DFT results

formula	symmetry	system	lab value	functional	remark	result
Ti2ZnPb	P4/mmm	-	-	HSEsol	-	minimum optical phonon frequency ω$_{min}$ at the Γ point (imaginary modes negative) 131.6 cm^-1
rhombohedral VSb$_{3}$P$_{6}$O$_{24}$	#146	-	-	r2SCAN+U	-	in-plane (ab) electron effective mass 0.81 m0; effective electron mass in the c direction 0.77 m0
Mg2MoO5	Cmcm	-	-	HSE06+BSE	-	E$_{B}$ of the lowest-lying direct exciton 1.361 eV; first bright exciton energy E$_{X}$ 2.668 eV
tetragonal AgNiZr$_{4}$	#124	-	-	r2SCAN	-	mean atomic volume 20 Å3/atom
CsCl-type FeCo	-	-1.2% biaxial strain in the (110) plane	-	HSE06	-	minimum optical phonon frequency ω$_{min}$ at the Γ point (imaginary modes negative) 274.9 cm^-1
monoclinic Cd$_{5}$MgS$_{6}$	#8	-2.4% biaxial strain in the (010) plane	-	r2SCAN+rVV10	-	computed E$_{g}$^dir 1.821 eV
CuCrHfS4	P21/m	-	-	r2SCAN	-	magnitude of the Cr quadrupole coupling constant 2.72 MHz; maximum chromium nuclear quadrupole resonance (NQR) frequency 1.36 MHz; electric field gradient V$_{zz}$ at Hf -5.71 ×10²¹ V/m²; electric field gradient asymmetry η at the hafnium nucleus 0.07; magnitude of the Hf quadrupole coupling constant 465 MHz; maximum hafnium nuclear quadrupole resonance (NQR) frequency 99.6 MHz
C14H14Cu2I2N4	P-1	-	-	r2SCAN+rVV10	-	magnitude of the I quadrupole coupling constant 264 MHz; maximum iodine nuclear quadrupole resonance (NQR) frequency 78.5 MHz
C10H14N8NiO2	C2/m	-	-	r2SCAN+rVV10	-	distance to the convex hull 225 meV atom⁻¹; E$_{coh}$ 4.66 eV per atom; theoretical density 1.60 g/cm³
L10 CoNi	P4/mmm	-	CoNi (Fm-3m): saturation moment per atom 1.2 μB (extrapolated to 0 K and infinite field, magnetic induction)	r2SCAN	-	saturation magnetisation μ_0M_s 1.41 T; P(E$_{F}$) -57 %
monoclinic Ti$_{4}$Bi$_{2}$O$_{11}$	#15	Bi self-interstitial, in the growth that favours it most	-	r2SCAN with HSE06 band edges	further charges may be stable	defect formation energy of the +4 charge state for E$_{F}$ at the valence band edge -4.57 eV; defect formation energy of the +3 charge state for E$_{F}$ at the valence band edge -3.82 eV; defect formation energy of the +1 charge state for E$_{F}$ at the valence band edge 2.46 eV
monoclinic CoZnCuF$_{6}$	#15	-	-	r2SCAN+U	-	density of states effective mass for electrons 12 m0; electron effective density of states (Nc) at room temperature 1.1e+21 per cm³; splitting between the lowest CB and the next like-spin CB 0.00 eV; effective hole mass 20 m0; m*$_{DOS}$,h 15 m0; effective valence band density of states (300 K) 1.5e+21 per cm³
hexagonal RuMg$_{2}$Ge	#194	-	-	r2SCAN	-	shear modulus G 50.2 GPa; tensile modulus 129 GPa; Poisson ratio (ν) 0.28; theoretical density 5.29 g/cm³; bulk modulus −V(∂P/∂V) 89.8 GPa; A$_{U}$ 0.34
cubic Al$_{2}$MgSe$_{4}$	#227	-	-	MACE-MPA-0 (machine-learned potential)	-	longitudinal sound speed in the polycrystalline material 4.862 km s⁻¹; aggregate shear-wave velocity V$_{S}$ 2.447 km s⁻¹; Debye temperature Θ$_{D}$ from the average sound velocity 289.3 K
Pb3CdSn2S6	C2/m	-	-	MS1	-	computed energy gap 0.5 eV
(110)-oriented tetragonal RhMg$_{2}$ surface	#139	6.7 Å film	-	PBEsol	-	E$_{vac}$ − E$_{F}$ 4.1 eV
monoclinic Be$_{2}$NaF$_{5}$	#5	-	-	r2SCAN	-	distance to the convex hull 37 meV atom⁻¹; E$_{coh}$ 4.99 eV per atom; theoretical density 2.31 g/cm³
Be4SO3	Amm2	+2% biaxial strain in the (001) plane	-	r2SCAN	-	computed E$_{g}$^dir 3.651 eV
HgSH	P21/c	-	-	r2SCAN+rVV10	-	distance to the convex hull 40 meV atom⁻¹; E$_{coh}$ 2.18 eV per atom; theoretical density 6.57 g/cm³; ΔE$_{f}$ with SOC -0.132 eV per atom
orthorhombic TaCr$_{3}$Cu$_{2}$S$_{8}$	#53	-	-	r2SCAN	-	magnitude of the Ta quadrupole coupling constant 224 MHz; maximum tantalum nuclear quadrupole resonance (NQR) frequency 44.1 MHz
hexagonal WC(10$\bar{1}$0) covered by orthorhombic CaZrO$_{3}$(010)	-	-	-	r2SCAN+rVV10	this method missed its lab check	total (electronic + ionic) dielectric constant of the film's bulk phase along the interface normal 49.4; bulk ε$_{∞}$,zz of the film material (z along the film normal) 4.23
monoclinic Al$_{3}$AgY$_{2}$	#8	-	-	r2SCAN	-	mean atomic volume 21 Å3/atom
Ta5Si3 on Si(001), with segregated Ba	-	-	-	r2SCAN with HSE06 band edges	this method failed its lab check	Φ$_{Bn}$ 0.24 eV; Φ$_{Bp}$ 0.88 eV
Ti6NbMo2	P-3m1	-	-	r2SCAN	-	interband contribution to ε$_{2}$ at 3 eV 17; interband contribution to ε$_{2}$ at 5 eV 13
tetragonal Pt$_{2}$NbTa$_{5}$	#115	-	-	r2SCAN	-	interband contribution to ε$_{2}$ at 0.5 eV 94; interband contribution to ε$_{2}$ at 0.75 eV 62; interband contribution to ε$_{2}$ at 1 eV 50; interband contribution to ε$_{2}$ at 1.25 eV 42; interband contribution to ε$_{2}$ at 1.5 eV 42; interband contribution to ε$_{2}$ at 2 eV 35
tetragonal Al$_{2}$TiHf	#123	+1.5% shear strain between [001] and [110]	-	PET-MAD-S 1.6 (machine-learned potential)	-	minimum optical phonon frequency ω$_{min}$ at the Γ point (imaginary modes negative) 201.6 cm^-1
NZP-type SrZr$_{4}$P$_{6}$O$_{24}$	-	Tb at the Sr position	-	HSE06	4f levels left out	charge-state transition level (0/+) referenced to the VBM 5.31 eV; charge-state transition level (0/+) under the CBM 1.10 eV; charge-state transition level (−/0) referenced to the VBM 6.04 eV
amorphous 57.4Ta$_{2}$O$_{5}$-36.1HfO$_{2}$-6.6Nb$_{2}$O$_{5}$ (mol%)	-	-	-	r2SCAN+rVV10	a learned potential made the glass	mass per unit volume 7.51 g/cm³
C11H11N3O2	Cc	-	-	r2SCAN+rVV10	-	distance to the convex hull 219 meV atom⁻¹; E$_{coh}$ 5.00 eV per atom; theoretical density 1.45 g/cm³
hexagonal Zn$_{6}$TaHf$_{2}$	#191	-	-	r2SCAN	-	Hf 5d projected DOS at the Fermi level (states/eV per Hf atom) 1.44; Ta 5d projected DOS at the Fermi level (states/eV per Ta atom) 1.07; Zn 3d projected DOS at the Fermi level (states/eV per Zn atom) 0.023
monoclinic VMnLa$_{2}$S$_{6}$	#14	-	-	r2SCAN	-	electronic DOS at the Fermi energy 0.068 per eV per atom
monoclinic Cd$_{2}$SrRb$_{2}$O$_{4}$	#12	-	-	r2SCAN with spin–orbit coupling	-	SOC-induced valence-band spin splitting 0.00 meV; linear-in-k valence-band spin-splitting parameter 0.00 eV Å; spin splitting of the conduction band 0.00 meV; SOC-induced spin-splitting parameter α (conduction band) 0.00 eV Å